a learned potential, on a structure that the potential relaxed and DFT didn't predicts that Ba1 P2 Pt2 S1 [Pmmn, orthorhombic] has a V$_{MLIP}$ (MLIP-relaxed geometry, not DFT-relaxed) of 21.91 A^3/atom, a ΔE$_f$ with both energy and relaxation from an ML potential instead of DFT of -0.701 eV/atom and a MLIP energy above competing phases (MLIP-relaxed structure, no DFT relaxation) of 510 meV atom⁻¹.
r²SCAN predicts that CsYO2 [P63/mmc] has a crystallographic density D$_x$ of 5.69 g/cm³.